Computed values

Q: What does r²SCAN+rVV10 for the defects, against the other code's G0W0 band edges give for Ruddlesden–Popper Sr3Ti2O7 (I4/mmm)?
A: The Fermi-level limit for hole doping measured upward from the one-shot GW valence band top is 1.41 eV and the n-type Fermi-level limit below the G₀W₀ conduction band edge is -1.21 eV.